HSE gives Ta₂AsP (R3m) a density of states N(E) averaged over approximately EF ± 0.2 eV of 0.455 states/eV per atom and a mean Fermi speed of 5.435 10⁵ m/s.